First-principles data

1. Au1 La1 Pd1 Sn2 (P4/nmm): r²SCAN density 9.63 g/cm3, energy relative to competing phases -19 meV per atom, energy of cohesion 4.39 eV per atom, DOS(EF) 0.37 per eV per atom
2. Ge3 Sr1 Ti1 (P6₃/mmc): r²SCAN density 5.58 g/cm3, energy relative to competing phases 76 meV per atom, energy of cohesion 4.16 eV per atom, DOS(EF) 0.45 per eV per atom
3. half-Heusler TiNiSb: r²SCAN density 7.34 g/cm3, energy of cohesion 4.51 eV per atom, DOS(EF) 0.94 per eV per atom
4. As4 O1 S4 (C2/c): r²SCAN+rVV10 density 3.34 g/cm3, energy relative to competing phases 124 meV per atom, energy of cohesion 3.30 eV per atom
5. Ce1 Mn4 Sc1 (I4̄m2): r²SCAN density 6.10 g/cm3, energy relative to competing phases 35 meV per atom, energy of cohesion 3.53 eV per atom, DOS(EF) 1.03 per eV per atom
6. Hf2 N2 Te1 (C2/c): r²SCAN density 9.07 g/cm3, energy relative to competing phases -44 meV per atom, energy of cohesion 6.57 eV per atom
7. Mg1 Rh1 Si1 (Pnma): r²SCAN density 5.61 g/cm3, energy relative to competing phases -67 meV per atom, energy of cohesion 4.69 eV per atom, DOS(EF) 0.37 per eV per atom
8. BiInS3 (Pnma): r²SCAN+rVV10 density 5.63 g/cm3, energy relative to competing phases 88 meV per atom, energy of cohesion 3.42 eV per atom
9. Br4 Cl3 Ga1 Se1 (R3m): r²SCAN+D4 density 3.04 g/cm3, energy relative to competing phases 58 meV per atom
10. CaPaRu2 (Fm-3m): r²SCAN density 10.21 g/cm3, energy of cohesion 5.45 eV per atom, DOS(EF) 0.55 per eV per atom
11. RhIr3Ge2Si2 (Pm): r²SCAN density 12.39 g/cm3, energy relative to competing phases 20 meV per atom, energy of cohesion 6.07 eV per atom, DOS(EF) 0.45 per eV per atom
12. Ag1 Ga1 (Pnma): r²SCAN density 8.45 g/cm3, energy relative to competing phases 27 meV per atom, energy of cohesion 2.84 eV per atom, DOS(EF) 0.23 per eV per atom